With r2SCAN+U, we obtain for Ca3Fe2(SeO3)6 [R-3c] an elastic constant (C11) of 118 GPa, an elastic constant (C12) of 44.0 GPa, an elastic constant (C13) of 41.0 GPa, an elastic constant (C33) of 60.5 GPa, an elastic constant (C44) of 35.0 GPa and an elastic constant (C14) of 8.4 GPa.